Calculated properties

CoTi<sub>4</sub>S<sub>8</sub> (C2/m, no. 12) was studied in HSE06, where its magnetic moment equals 1.25 μB per formula unit.
In<sub>2</sub>(N<sub>2</sub>H<sub>6</sub>)F<sub>8</sub>·2H<sub>2</sub>O (P-1, no. 2) was studied in r2SCAN+rVV10, where its magnetic moment equals 0.00 μB per formula unit.
Within HSE06, Ti<sub>4</sub>Cs<sub>5</sub>O<sub>6</sub>F<sub>9</sub> (P6<sub>3</sub>/mmc, no. 194) is found to have a magnetic moment of 0.00 μB per formula unit.
Within r2SCAN+U, rhombohedral perovskite CuLaO<sub>3</sub> is found to have a magnetic moment of 0.00 μB per formula unit.
KCu2I3 (Cmcm) was studied in r2SCAN+rVV10, where its magnetic moment equals 0.00 μB per formula unit.
Within PBE, BeCN<sub>2</sub> (P4<sub>1</sub>2<sub>1</sub>2, no. 92) is found to have a magnetic moment of 0.00 μB per formula unit.
Within r2SCAN, TaVP2 (P4/mmm) (remark: not the ground state) is found to have a magnetic moment of 2.19 μB per formula unit.
ZnCo<sub>7</sub>Si<sub>16</sub> (Fm-3m, no. 225) was studied in r2SCAN, where its magnetic moment equals 0.00 μB per formula unit.
V<sub>3</sub>O<sub>5</sub>F (Pc, no. 7) was studied in r2SCAN, where its magnetic moment equals 4.00 μB per formula unit.
BaFeSi4O10 (P4/ncc) was studied in LAK (remark: in its own antiferromagnetic order), where its magnetic moment equals 0.00 μB per formula unit.
Within r2SCAN+U, NiBaO2 (P212121, No. 19) is found to have a magnetic moment of 0.00 μB per formula unit.
Within r2SCAN+SOC, B2 MnNi is found to have a magnetic moment of 4.75 μB per formula unit.
Within BEEF-vdW, MoZnSr<sub>2</sub>N<sub>4</sub> (P2<sub>1</sub>/m, no. 11) is found to have a magnetic moment of 0.00 μB per formula unit.
Within HSE06, Nb<sub>4</sub>TiHfO<sub>8</sub>N<sub>4</sub> (Pc, no. 7) is found to have a magnetic moment of 0.00 μB per formula unit.
CuPtF6 (P-1) was studied in r2SCAN+U (remark: the magnetic order is undecided), where its magnetic moment equals 1.00 μB per formula unit.
Within rev-vdW-DF2, SrSeO<sub>3</sub> (strontium selenite) (P2<sub>1</sub>/m, no. 11) is found to have a magnetic moment of 0.00 μB per formula unit.